Calculated properties

With r²SCAN, we obtain for MnNiRhAl intermetallic in F-43m a net magnetic moment μ of 1.2 Bohr magnetons per atom.
With r²SCAN, we obtain for B2 IrAl a centroid of the Ir-projected phonon DOS of 139 1/cm and a centroid of the Al-projected phonon DOS of 325 1/cm.
Calculations on the lanthanum rhodium germanide La3Rh4Ge2 in C2/m with r²SCAN yield a mean atoms-in-molecules (AIM) basin volume for La of 22.1 Å³, a mean atoms-in-molecules (AIM) basin volume for Rh of 22.9 Å³ and a mean atoms-in-molecules (AIM) basin volume for Ge of 18.6 Å³.
With r2SCAN+rVV10, we obtain for Ca12Bi4N3Se in Im-3m a Bi-site Vzz of -4.80 ×10²¹ V/m², an EFG asymmetry parameter η at the Bi site of 0.00, a Bi quadrupolar coupling constant CQ (absolute value) of 49.0 MHz, a highest nuclear quadrupole resonance frequency of bismuth of 8.17 MHz, a N-site Vzz of -2.35 ×10²¹ V/m² and an EFG asymmetry parameter η at the N site of 0.00.
With r2SCAN+rVV10 and r2SCAN, we obtain for TeSO5 in P-1 a conduction-band Fröhlich electron–phonon coupling constant of 7.90 and an average ħω_LO of 53 meV.
Calculations on the manganese aluminum boride Mn3AlB in Pm-3m with SCAN yield a maximum local magnetic moment of 2.95 μB, a saturation magnetisation μ_0M_s of 1.69 T, an abs(P(EF)) of 22 % and an energy of the lowest non-ferromagnetic order relative to the ferromagnetic state of 28 meV per magnetic atom.
Calculations on niobium pentoxide (001) deposited on beryllium oxide (11-20) with r2SCAN+rVV10 yield a separation work of 1.45 J/m², a shortest film–substrate distance of 1.58 Å and an interfacial dipole shift of 0.429 eV.
Calculations on AuU(PO4)2 in C2/m with r2SCAN+U yield an average electron effective mass of 5.30 m0.
With r²SCAN, we obtain for the hafnium tantalum nitride HfTaN3 in Pcca a D_calc of 11.01 g/cc, an E_compound − E_competing phases of -33 meV per atom and an E_coh per atom of 7.32 eV/atom.
With r2SCAN+rVV10, we obtain for non-crystalline Sb0.13Te0.39Se0.48 (remark: a learned potential made the glass) a material density of 5.27 g/cc.
With r2SCAN with HSE06 band edges, we obtain for a S_F center in strontium calcium fluoride SrCaF4 in R-3m (site 6c at 0 0 0.13) (remark: further charges may be stable) a charge-state transition level (0/−1) referenced to the VBM of 4.85 eV and a charge-state transition level (0/−1) under the CBM of 4.19 eV.
With mBEEF, we obtain for IrAgCu2Al4 intermetallic in Cmm2 (on the lattice of IrCoCu2Al4) a density of electronic states g(E) within roughly 0.2 eV on either side of the Fermi level of 0.281 states/eV per atom.
With PET-OMat-S (machine-learned potential), we obtain for CuAl2-type FeGe2 (-1.6% uniaxial strain along [001]) an average volume per atom of 14 A^3/atom.
With DFT-LDA, we obtain for the titanium germanide Ti3Ge in Pm-3m a density of electronic states g(E) within roughly 0.2 eV on either side of the Fermi level of 1.318 states/eV per atom.
With r²SCAN, we obtain for the potassium barium niobium oxide KBa3NbO6 in R-3c a K 3p PDOS per atom integrated over occupied states of 6.0, a mean energy of the filled potassium 3p states measured from the valence band edge of -11.96 eV, a Ba 5p PDOS per atom integrated over occupied states of 5.9, a mean energy of the filled barium 5p states measured from the valence band edge of -10.64 eV, a Nb 4d PDOS per atom integrated over occupied states of 2.6 and a mean energy of the filled niobium 4d states measured from the valence band edge of -2.70 eV.
With BEEF-vdW, we obtain for Mg2La2Pd intermetallic in I4/mmm (remark: without LO-TO splitting) a maximum zone-center phonon frequency (no LO-TO splitting) of 216 1/cm.
With r²SCAN, we obtain for V5Ru6Si in P2/m a V 3d PDOS per atom integrated over occupied states of 3.8, an occupied V 3d band centre relative to EF of -2.55 eV, a Ru 4d PDOS per atom integrated over occupied states of 7.4, an occupied Ru 4d band centre relative to EF of -3.24 eV, a Si 3p PDOS per atom integrated over occupied states of 2.9 and an occupied Si 3p band centre relative to EF of -4.74 eV.
With r2SCAN+rVV10, we obtain for the bismuth tin sulfide Bi2SnS4 in C2/m a nearest-neighbour bond length d(Bi–S) of 2.74 Å and a nearest-neighbour bond length d(Sn–S) of 2.88 Å.
With r²SCAN, we obtain for VSb(SeO3)4 in P21/c a bulk modulus of 43 GPa.
Calculations on the vanadium platinum phosphide VPt5P in P4/mmm with r²SCAN yield an absorption cross section per unit volume of a small sphere in water from 400 to 700 nm of 8.8 μm²/μm³ and an absorption cross section per unit volume of a small sphere in water from 700 to 1350 nm of 3.2 μm²/μm³.
With r2SCAN+rVV10, we obtain for strontium oxide (100) deposited on MgAs4(100) a separation work of 0.656 J/m², a shortest film–substrate distance of 1.93 Å and an interfacial dipole shift of -1.94 eV.
With GGA-PBEsol, we obtain for hexagonal LiO in P63/mmc (+1.5% uniaxial strain along [1-100], other dimensions held) (remark: doubtful) a hole effective mass (harmonic mean over directions) of 2.340 m0.
With r2SCAN+rVV10, we obtain for single-layer bismuth oxychloride in contact with titanium nitride (100) a work of separation without relaxation of 0.542 J/m², an interlayer distance of 2.897 Å, a work function Φ of the contact of 2.890 eV and a sheet-induced vacuum level shift of 1.201 eV.
With r²SCAN, we obtain for Sc3As2Te in P63/mmc a ρ (I ∥ a) at room temperature of 14 μΩ-cm and a c-axis resistivity at room temperature of 420 μΩ-cm.